DFT results

Q: What does DD-RSH-CAM give for Dy(Tb) in Cs3Tb2DyS6 (C2/m) (remark: 4f levels left out)?
A: The (2+/0) thermodynamic transition level above the valence band edge is 0.52 eV and the (2+/0) thermodynamic transition level below the conduction band edge is 3.17 eV.

Task: estimate the DFT-r2SCAN result for MoMnRhSi (F-43m).
Answer: reflectivity (450 nm) 52 %, reflectivity (550 nm) 57 %, reflectivity (633 nm) 56 % and reflectivity (650 nm) 56 %

Q: What does PET-MAD-S 1.6 (machine-learned potential) give for Mg2Hg3Te5 (I-4m2)?
A: The wavenumber of the lowest-lying optical phonon at the Brillouin zone centre (negative if imaginary) is 16.04 1/cm.

Task: estimate the DFT-r2SCAN result for La3AgZn (Cmcm).
Answer: bulk elastic modulus 37 GPa